First-principles data

r²SCAN+rVV10 run on CuCrS2 [R3m] finished: total magnetic moment per atom = 0.0 Bohr magnetons per atom
r²SCAN+U run on CaMnCl4 [I41/a] finished: total magnetic moment per atom = 0.0 Bohr magnetons per atom
r2SCAN meta-GGA run on PtP3 [Im-3] finished: total magnetic moment per atom = 0.0 Bohr magnetons per atom
r²SCAN+rVV10 run on SrTa2Cl12 [P-4] finished: total magnetic moment per atom = 0.0 Bohr magnetons per atom
r2SCAN meta-GGA run on MnCoAl2 [P4/mmm] finished: total magnetic moment per atom = 0.6 Bohr magnetons per atom
DFT (PBE) run on InNbO3 [C2/m] finished: total magnetic moment per atom = 0.0 Bohr magnetons per atom
r2SCAN meta-GGA run on Na2CuCoF6 [P21/c] finished: total magnetic moment per atom = 0.2 Bohr magnetons per atom
r2SCAN meta-GGA run on ScNb2Zn2 [I4/mmm] (remark: the magnetic order is undecided) finished: total magnetic moment per atom = 0.0 Bohr magnetons per atom
r²SCAN+rVV10 run on Sr2SnSe4 [Fd-3m] finished: total magnetic moment per atom = 0.0 Bohr magnetons per atom
r2SCAN meta-GGA run on W2Ni3Si [R-3m] finished: total magnetic moment per atom = 0.2 Bohr magnetons per atom
r2SCAN meta-GGA run on V3GaC2 [P63/mmc] finished: total magnetic moment per atom = 0.0 Bohr magnetons per atom
HSE06 hybrid DFT run on TlRa2NbO6 [Fm-3m] finished: total magnetic moment per atom = 0.0 Bohr magnetons per atom
r²SCAN+rVV10 run on Rb3AgO2 [Ibam] finished: total magnetic moment per atom = 0.0 Bohr magnetons per atom
r²SCAN+rVV10 run on SrSbH [P21/m] finished: total magnetic moment per atom = 0.0 Bohr magnetons per atom
HSE06 hybrid DFT run on Ba2B3S6Br [R32] finished: total magnetic moment per atom = 0.0 Bohr magnetons per atom
HSE06 hybrid DFT run on Pb2InNbO6 [Amm2] finished: total magnetic moment per atom = 0.0 Bohr magnetons per atom